Task: estimate the r²SCAN+rVV10 result for a 4H SiC(11-20)/orthorhombic MgSiN2(010) stack.
Answer: interfacial work of separation 4.34 J/m2, shortest nearest-neighbor distance across the interface 1.79 Å and interfacial dipole energy 1.96 eV

Task: estimate the r²SCAN+rVV10 result for a triclinic HfZrO4(001) [baddeleyite (001)]/cubic BN(100) stack.
Answer: interfacial work of separation 4.89 J/m2, shortest nearest-neighbor distance across the interface 1.49 Å and interfacial dipole energy -3.42 eV

Task: estimate the r²SCAN+rVV10 result for an orthorhombic GeSe(100)/rhombohedral Ga2O3(10-11) stack.
Answer: interfacial work of separation 0.514 J/m2, shortest nearest-neighbor distance across the interface 1.95 Å and interfacial dipole energy -0.439 eV

Task: estimate the r²SCAN+rVV10 result for Im-3m Li(100) on R-3m MgCN2(01-12) (remark: this method failed a lab check: work of separation).
Answer: interfacial work of separation 0.39 J/m2

Task: estimate the r²SCAN+rVV10 result for TiB(101) with a Cr(110) overlayer.
Answer: interfacial work of separation 3.93 J/m2, adhesion energy Wad (capped at twice the metal's surface energy) 3.93 J/m2, θc 75 degrees and interfacial distance 1.79 Å

Q: What does r²SCAN+rVV10 give for Fm-3m Pt(111) on P-3m1 HfSe2(0001) (remark: this method failed a lab check: work of separation)?
A: The interfacial work of separation is 1.01 J/m2.

Q: What does r²SCAN+rVV10 give for a rhombohedral Pt2Te3(0001)/rhombohedral CaSnF6(01-12) stack (remark: this method failed a lab check: work of separation)?
A: The interfacial work of separation is 0.20 J/m2.

Q: What does r²SCAN+rVV10 give for a cubic ScPdSb(100)/tetragonal BaTiO3(100) stack?
A: The interfacial work of separation is 1.14 J/m2, the shortest nearest-neighbor distance across the interface is 1.97 Å and the interfacial dipole energy is -0.118 eV.